First-principles data

1. Pd5Sc4Y (P4/mmm, #123): r²SCAN TCR at room temperature 0.35 % per K, electrical resistivity at 77 K 2.7 μΩ-cm, 300 K resistivity of a 8 nm line along the most conductive of the three axes 16 μΩ-cm, current-weighted average electron MFP ⟨ℓ⟩ at room temperature 8.0 nm, transport relaxation time τtr (Drude model, 300 K) 12 fs, electronic thermal conductivity from the Wiedemann–Franz law at room temperature 53 W/mK
2. 4H-Au (P6_3/mmc, #194): PBEsol+SOC TCR at room temperature 0.34 % per K, electrical resistivity at 77 K 0.74 μΩ-cm, 300 K resistivity of a 8 nm line along the most conductive of the three axes 9.5 μΩ-cm, current-weighted average electron MFP ⟨ℓ⟩ at room temperature 26 nm, transport relaxation time τtr (Drude model, 300 K) 21 fs, electronic thermal conductivity from the Wiedemann–Franz law at room temperature 220 W/mK
3. ZrCo2Si2 (I4/mmm): r²SCAN TCR at room temperature 0.40 % per K, electrical resistivity at 77 K 1.4 μΩ-cm, 300 K resistivity of a 8 nm line along the most conductive of the three axes 16 μΩ-cm, current-weighted average electron MFP ⟨ℓ⟩ at room temperature 11 nm, transport relaxation time τtr (Drude model, 300 K) 20 fs, electronic thermal conductivity from the Wiedemann–Franz law at room temperature 60 W/mK
4. Ca2NiPdZn (Imm2, #44): r²SCAN TCR at room temperature 0.35 % per K, electrical resistivity at 77 K 2.0 μΩ-cm, 300 K resistivity of a 8 nm line along the most conductive of the three axes 15 μΩ-cm, current-weighted average electron MFP ⟨ℓ⟩ at room temperature 12 nm, transport relaxation time τtr (Drude model, 300 K) 18 fs, electronic thermal conductivity from the Wiedemann–Franz law at room temperature 65 W/mK
5. AuBa (Pnma, #62): PBEsol+SOC TCR at room temperature 0.34 % per K, electrical resistivity at 77 K 14 μΩ-cm, 300 K resistivity of a 8 nm line along the most conductive of the three axes 72 μΩ-cm, current-weighted average electron MFP ⟨ℓ⟩ at room temperature 5.7 nm, transport relaxation time τtr (Drude model, 300 K) 14 fs, electronic thermal conductivity from the Wiedemann–Franz law at room temperature 12 W/mK
6. AsHgPd5 (P4/mmm, #123): PBEsol+SOC TCR at room temperature 0.35 % per K, electrical resistivity at 77 K 1.7 μΩ-cm, 300 K resistivity of a 8 nm line along the most conductive of the three axes 24 μΩ-cm, current-weighted average electron MFP ⟨ℓ⟩ at room temperature 16 nm, transport relaxation time τtr (Drude model, 300 K) 22 fs, electronic thermal conductivity from the Wiedemann–Franz law at room temperature 81 W/mK
7. In5Pd2Sr (Immm, #71): r²SCAN TCR at room temperature 0.34 % per K, electrical resistivity at 77 K 3.2 μΩ-cm, 300 K resistivity of a 8 nm line along the most conductive of the three axes 34 μΩ-cm, current-weighted average electron MFP ⟨ℓ⟩ at room temperature 14 nm, transport relaxation time τtr (Drude model, 300 K) 14 fs, electronic thermal conductivity from the Wiedemann–Franz law at room temperature 48 W/mK
8. Cu2MgSc3 (P4/mmm, #123): r²SCAN TCR at room temperature 0.35 % per K, electrical resistivity at 77 K 8.1 μΩ-cm, 300 K resistivity of a 8 nm line along the most conductive of the three axes 47 μΩ-cm, current-weighted average electron MFP ⟨ℓ⟩ at room temperature 4.2 nm, transport relaxation time τtr (Drude model, 300 K) 7.2 fs, electronic thermal conductivity from the Wiedemann–Franz law at room temperature 19 W/mK
9. B2Ca3Ni7 (R-3m, #166): r²SCAN TCR at room temperature 0.40 % per K, electrical resistivity at 77 K 2.9 μΩ-cm, 300 K resistivity of a 8 nm line along the most conductive of the three axes 34 μΩ-cm, current-weighted average electron MFP ⟨ℓ⟩ at room temperature 16 nm, transport relaxation time τtr (Drude model, 300 K) 42 fs, electronic thermal conductivity from the Wiedemann–Franz law at room temperature 31 W/mK
10. BiMgPd (F-43m, #216): PBEsol+SOC TCR at room temperature 0.35 % per K, electrical resistivity at 77 K 2.6 μΩ-cm, 300 K resistivity of a 8 nm line along the most conductive of the three axes 25 μΩ-cm, current-weighted average electron MFP ⟨ℓ⟩ at room temperature 12 nm, transport relaxation time τtr (Drude model, 300 K) 14 fs, electronic thermal conductivity from the Wiedemann–Franz law at room temperature 55 W/mK
11. Y2BiSb (R-3m): PBEsol+SOC TCR at room temperature 0.35 % per K, electrical resistivity at 77 K 3.8 μΩ-cm, 300 K resistivity of a 8 nm line along the most conductive of the three axes 80 μΩ-cm, current-weighted average electron MFP ⟨ℓ⟩ at room temperature 22 nm, transport relaxation time τtr (Drude model, 300 K) 31 fs, electronic thermal conductivity from the Wiedemann–Franz law at room temperature 33 W/mK
12. AsPd6Sn2 (P-62m, #189): r²SCAN TCR at room temperature 0.34 % per K, electrical resistivity at 77 K 3.3 μΩ-cm, 300 K resistivity of a 8 nm line along the most conductive of the three axes 45 μΩ-cm, current-weighted average electron MFP ⟨ℓ⟩ at room temperature 15 nm, transport relaxation time τtr (Drude model, 300 K) 17 fs, electronic thermal conductivity from the Wiedemann–Franz law at room temperature 47 W/mK
13. NiSi (Pmmn): r²SCAN TCR at room temperature 0.39 % per K, electrical resistivity at 77 K 1.2 μΩ-cm, 300 K resistivity of a 8 nm line along the most conductive of the three axes 16 μΩ-cm, current-weighted average electron MFP ⟨ℓ⟩ at room temperature 15 nm, transport relaxation time τtr (Drude model, 300 K) 20 fs, electronic thermal conductivity from the Wiedemann–Franz law at room temperature 76 W/mK
14. CRu3Sc (Pm-3m, #221): r²SCAN TCR at room temperature 0.38 % per K, electrical resistivity at 77 K 1.8 μΩ-cm, 300 K resistivity of a 8 nm line along the most conductive of the three axes 36 μΩ-cm, current-weighted average electron MFP ⟨ℓ⟩ at room temperature 11 nm, transport relaxation time τtr (Drude model, 300 K) 18 fs, electronic thermal conductivity from the Wiedemann–Franz law at room temperature 52 W/mK
15. hcp Os: r²SCAN TCR at room temperature 0.37 % per K, electrical resistivity at 77 K 0.96 μΩ-cm, 300 K resistivity of a 8 nm line along the most conductive of the three axes 8.6 μΩ-cm, current-weighted average electron MFP ⟨ℓ⟩ at room temperature 8.3 nm, transport relaxation time τtr (Drude model, 300 K) 9.1 fs, electronic thermal conductivity from the Wiedemann–Franz law at room temperature 100 W/mK
16. B2 RuZr: r²SCAN TCR at room temperature 0.37 % per K, electrical resistivity at 77 K 0.76 μΩ-cm, 300 K resistivity of a 8 nm line along the most conductive of the three axes 30 μΩ-cm, current-weighted average electron MFP ⟨ℓ⟩ at room temperature 36 nm, transport relaxation time τtr (Drude model, 300 K) 35 fs, electronic thermal conductivity from the Wiedemann–Franz law at room temperature 120 W/mK